{"compound": "TaC", "space_group": "#194", "method": "DFT (PBEsol)", "ρ_ph(300 K) along the most conductive axis [uOhm cm]": 25.22, "ratio of the resistivity along the least conductive direction to that along the most conductive": 1.31, "resistivity of a square wire of width 8 nm at 300 K [uOhm cm]": 45.0}
{"compound": "LiBeGe", "space_group": "P4/nmm", "method": "DFT (r2SCAN)", "ρ_ph(300 K) along the most conductive axis [uOhm cm]": 19.57, "ratio of the resistivity along the least conductive direction to that along the most conductive": 4.67, "ρ_ph(77 K) from Ziman's formula with r2SCAN [uOhm cm]": 4.35, "temperature coefficient of the phonon-limited resistivity at 300 K in r2SCAN [% per K]": 0.382, "Drude relaxation time at 300 K (r2SCAN) [fs]": 5.2, "r2SCAN plasma frequency [eV]": 5.95}
{"compound": "Ba3In2Ge2", "space_group": "#71", "method": "DFT (PBEsol)", "ρ_ph(300 K) along the most conductive axis [uOhm cm]": 69.73, "ratio of the resistivity along the least conductive direction to that along the most conductive": 18.11, "ρ_ph(77 K) from Ziman's resistivity formula [uOhm cm]": 33.21, "temperature coefficient of the phonon-limited resistivity at 300 K [% per K]": 0.34, "Drude transport lifetime τ_tr at T = 300 K [fs]": 7.5, "plasma frequency (PBEsol) [eV]": 2.13}
{"compound": "CsLa2Te3", "space_group": "#160", "method": "DFT (PBEsol)", "ρ_ph(300 K) along the most conductive axis [uOhm cm]": 54.73, "ratio of the resistivity along the least conductive direction to that along the most conductive": 68.87, "ρ_ph(77 K) from Ziman's resistivity formula [uOhm cm]": 17.37, "temperature coefficient of the phonon-limited resistivity at 300 K [% per K]": 0.34, "Drude transport lifetime τ_tr at T = 300 K [fs]": 11.5, "plasma frequency (PBEsol) [eV]": 2.29}
{"compound": "Ca2Cu2I", "space_group": "P-6m2", "method": "DFT (PBEsol)", "ρ_ph(300 K) along the most conductive axis [uOhm cm]": 11.82, "ratio of the resistivity along the least conductive direction to that along the most conductive": 74.60, "ρ_ph(77 K) from Ziman's resistivity formula [uOhm cm]": 3.31, "temperature coefficient of the phonon-limited resistivity at 300 K [% per K]": 0.35, "Drude transport lifetime τ_tr at T = 300 K [fs]": 17.5, "plasma frequency (PBEsol) [eV]": 3.99}
{"compound": "TlTaSe2", "space_group": "#187", "method": "DFT (PBEsol)", "ρ_ph(300 K) along the most conductive axis [uOhm cm]": 102.79, "ratio of the resistivity along the least conductive direction to that along the most conductive": 1.06, "ρ_ph(77 K) from Ziman's resistivity formula [uOhm cm]": 24.37, "temperature coefficient of the phonon-limited resistivity at 300 K [% per K]": 0.34, "Drude transport lifetime τ_tr at T = 300 K [fs]": 10.5, "plasma frequency (PBEsol) [eV]": 2.08}
{"compound": "BaPt", "space_group": "#194", "method": "DFT (PBEsol)", "ρ_ph(300 K) along the most conductive axis [uOhm cm]": 29.34, "ratio of the resistivity along the least conductive direction to that along the most conductive": 1.05, "ρ_ph(77 K) from Ziman's resistivity formula [uOhm cm]": 6.75, "temperature coefficient of the phonon-limited resistivity at 300 K [% per K]": 0.34, "Drude transport lifetime τ_tr at T = 300 K [fs]": 31.4, "plasma frequency (PBEsol) [eV]": 2.29}
{"compound": "BaInGa3", "space_group": "#107", "method": "DFT (r2SCAN)", "ρ_ph(300 K) along the most conductive axis [uOhm cm]": 20.67, "ratio of the resistivity along the least conductive direction to that along the most conductive": 2.06, "ρ_ph(77 K) from Ziman's formula with r2SCAN [uOhm cm]": 5.03, "temperature coefficient of the phonon-limited resistivity at 300 K in r2SCAN [% per K]": 0.347, "Drude relaxation time at 300 K (r2SCAN) [fs]": 8.1, "r2SCAN plasma frequency [eV]": 4.92}
{"compound": "NiPdSi", "space_group": "#189", "method": "DFT (PBEsol)", "ρ_ph(300 K) along the most conductive axis [uOhm cm]": 16.54, "ratio of the resistivity along the least conductive direction to that along the most conductive": 1.22, "ρ_ph(77 K) from Ziman's resistivity formula [uOhm cm]": 3.12, "temperature coefficient of the phonon-limited resistivity at 300 K [% per K]": 0.37, "Drude transport lifetime τ_tr at T = 300 K [fs]": 19.1, "plasma frequency (PBEsol) [eV]": 3.69}
{"compound": "RbBe2Sb2", "space_group": "I4/mmm", "method": "DFT (PBEsol)", "ρ_ph(300 K) along the most conductive axis [uOhm cm]": 22.87, "ratio of the resistivity along the least conductive direction to that along the most conductive": 235.09, "ρ_ph(77 K) from Ziman's resistivity formula [uOhm cm]": 6.81, "temperature coefficient of the phonon-limited resistivity at 300 K [% per K]": 0.37, "Drude transport lifetime τ_tr at T = 300 K [fs]": 7.1, "plasma frequency (PBEsol) [eV]": 4.48}
{"compound": "CaBN", "space_group": "C2/m", "method": "DFT (PBEsol)", "ρ_ph(300 K) along the most conductive axis [uOhm cm]": 13.21, "ratio of the resistivity along the least conductive direction to that along the most conductive": 6.09, "ρ_ph(77 K) from Ziman's resistivity formula [uOhm cm]": 1.47, "temperature coefficient of the phonon-limited resistivity at 300 K [% per K]": 0.46, "Drude transport lifetime τ_tr at T = 300 K [fs]": 15.8, "plasma frequency (PBEsol) [eV]": 3.59}
{"compound": "MgHf2N3", "space_group": "#164", "method": "DFT (PBEsol)", "ρ_ph(300 K) along the most conductive axis [uOhm cm]": 28.78, "ratio of the resistivity along the least conductive direction to that along the most conductive": 3.83, "ρ_ph(77 K) from Ziman's resistivity formula [uOhm cm]": 5.06, "temperature coefficient of the phonon-limited resistivity at 300 K [% per K]": 0.41, "Drude transport lifetime τ_tr at T = 300 K [fs]": 5.9, "plasma frequency (PBEsol) [eV]": 4.66}
{"compound": "Li4PdH4", "space_group": "#139", "method": "DFT (r2SCAN)", "ρ_ph(300 K) along the most conductive axis [uOhm cm]": 13.46, "ratio of the resistivity along the least conductive direction to that along the most conductive": 448.25, "ρ_ph(77 K) from Ziman's formula with r2SCAN [uOhm cm]": 1.31, "temperature coefficient of the phonon-limited resistivity at 300 K in r2SCAN [% per K]": 0.599, "Drude relaxation time at 300 K (r2SCAN) [fs]": 51.1, "r2SCAN plasma frequency [eV]": 2.18}
{"compound": "CsRuHgAs", "space_group": "#129", "method": "DFT (PBEsol)", "ρ_ph(300 K) along the most conductive axis [uOhm cm]": 25.43, "ratio of the resistivity along the least conductive direction to that along the most conductive": 77.91, "ρ_ph(77 K) from Ziman's resistivity formula [uOhm cm]": 8.78, "temperature coefficient of the phonon-limited resistivity at 300 K [% per K]": 0.34, "Drude transport lifetime τ_tr at T = 300 K [fs]": 11.3, "plasma frequency (PBEsol) [eV]": 3.38}
{"compound": "SrAuSi", "space_group": "P-6m2", "method": "DFT (PBEsol)", "ρ_ph(300 K) along the most conductive axis [uOhm cm]": 17.48, "ratio of the resistivity along the least conductive direction to that along the most conductive": 5.13, "ρ_ph(77 K) from Ziman's resistivity formula [uOhm cm]": 4.02, "temperature coefficient of the phonon-limited resistivity at 300 K [% per K]": 0.36, "Drude transport lifetime τ_tr at T = 300 K [fs]": 8.5, "plasma frequency (PBEsol) [eV]": 4.92}
{"compound": "Ti2TcRu", "space_group": "#123", "method": "DFT (r2SCAN)", "ρ_ph(300 K) along the most conductive axis [uOhm cm]": 9.46, "ratio of the resistivity along the least conductive direction to that along the most conductive": 1.02, "ρ_ph(77 K) from Ziman's formula with r2SCAN [uOhm cm]": 1.03, "temperature coefficient of the phonon-limited resistivity at 300 K in r2SCAN [% per K]": 0.384, "Drude relaxation time at 300 K (r2SCAN) [fs]": 13.8, "r2SCAN plasma frequency [eV]": 6.11}
{"compound": "Sr2Hg", "space_group": "#139", "method": "DFT (r2SCAN)", "ρ_ph(300 K) along the most conductive axis [uOhm cm]": 21.13, "ratio of the resistivity along the least conductive direction to that along the most conductive": 1.02, "ρ_ph(77 K) from Ziman's formula with r2SCAN [uOhm cm]": 4.94, "temperature coefficient of the phonon-limited resistivity at 300 K in r2SCAN [% per K]": 0.34, "Drude relaxation time at 300 K (r2SCAN) [fs]": 14.2, "r2SCAN plasma frequency [eV]": 4.02}